DFT results

formula & symmetry & method & V/N [A^3/atom] \\
\hline
PtMg$_{4}$Y$_{9}$ & P6$_{3}$/mmc, #194 & r2SCAN & 28.9 \\